When CuAlTe2(001) covered by cubic CdS(100), coincidence cell 3 is calculated with r2SCAN+rVV10 with dielectric-dependent hybrid r2SCAN band edges (remark: not checked against measurements), the valence band offset (CdS relative to CuAlTe2) is -1.83 eV and the conduction band offset (CdS relative to CuAlTe2) is -1.46 eV.

When CaO(100) covered by InSe(0001) (P-6m2) is calculated with r2SCAN+rVV10 with HSE06 band edges, the valence band offset (InSe relative to CaO) is -0.17 eV and the conduction band offset (InSe relative to CaO) is -4.38 eV.